La$_3$GeSi [Pmmn] was studied in r²SCAN, where its average Bader volume per La atom equals 27.2 Å³, its average Bader volume per Ge atom equals 31.0 Å³ and its average Bader volume per Si atom equals 29.9 Å³.

SrAgP [P6$_3$/mmc] was studied in r²SCAN, where its average frequency weighted by the Sr partial VDOS equals 110 cm-1, its average frequency weighted by the Ag partial VDOS equals 98 cm-1 and its average frequency weighted by the P partial VDOS equals 220 cm-1.

Within PET-OMat-S (machine-learned potential), K2Cs2SSe [P4mm] is found to have a min. optical phonon freq. at Γ (imag. as negative) of -48.34 cm-1.

Within r²SCAN+rVV10, CrPSeS$_3$ [C2/m] is found to have an electron effective mass along [100] of 0.50 m_0, an electron effective mass m$_e$* along the b direction of 0.71 m_0 and an electron effective mass along [001] of 5.9 m_0.

Within r²SCAN, Cr$_2$VS$_4$ [C2/m] is found to have a phonon cutoff frequency of 392 cm-1, a frequency of the highest longitudinal optical (LO) mode at the Γ point of 392 cm-1, an average phonon wavenumber of 253 cm-1, a Debye temperature from the mean phonon frequency of 485 K and an energy of zero-point lattice vibrations of 47.0 meV atom⁻¹.

melt-quenched amorphous Si$_{93}$O$_7$ (2.329 g/cm3) was studied in r²SCAN+rVV10 (remark: a learned potential made the glass), where its pressure P equals 0.8 GPa.

BaAu$_2$Ga$_3$ [P6/mmm] was studied in r²SCAN, where its lightness (L*) equals 85, its CIELAB red-green coordinate a* equals 0.00, its CIELAB b* equals 5 and its CIELAB chroma C* equals 5.

RbY(CN$_2$)$_2$ [Pbcn] was studied in r²SCAN, where its theoretical minimum vertical gap between the valence and conduction bands equals 4.21 eV.

Ta$_{\mathrm{Zr}}$ in 1T-ZrS$_2$ [P-3m1] was studied in r²SCAN+rVV10 with HSE06 band edges, where its ZPL (h⁺ capture at q = 0) equals 1.38 eV, its relaxation energy for hole capture in charge state 0 equals 0.19 eV, its peak photon energy emitted if hole capture by the 0 charge state is radiative equals 1.18 eV and its emission linewidth at 300 K for hole capture by the 0 charge state equals 0.24 eV.

Within r²SCAN, Sr2AgIn3Sn4 [P-4m2] is found to have a reflectivity at 450 nm of 61 %, a reflectivity at 550 nm of 57 %, a reflectivity at 633 nm of 60 % and a reflectivity at 650 nm of 59 %.

AgSn$_4$ [P4/nbm] was studied in r²SCAN, where its plasma energy equals 6.56 eV, its root mean square (RMS) electron velocity on the Fermi surface equals 9.51 ×10⁵ m/s, its electrical resistivity times electron MFP equals 11.8 ×10⁻¹⁶ Ω m², its ħω_p,min equals 6.50 eV, its maximum plasma frequency equals 6.58 eV and its electrical resistivity times electron mean free path (ρ·λ) for transport along the best axis equals 11.5 ×10⁻¹⁶ Ω m².

NaNbO$_2$F$_2$ [P2$_1$/c] was studied in r²SCAN, where its NN Nb–O separation equals 1.82 Å, its NN Nb–F separation equals 2.01 Å and its NN Na–F separation equals 2.24 Å.